| Crystal | Symmetry | Method | Hull distance [meV per atom] | Cohesive energy [eV per atom] | D(E_F) [per eV per atom] | Sommerfeld constant without mass enhancement [mJ/(mol K²)] | Density ρ [g/cm³] |
|---|---|---|---|---|---|---|---|
| iron vanadium selenide (Fe₂VSe₄) | Cm | r2SCAN+rVV10 | 97 | 4.17 | 0.48 | 7.84 | 5.38 |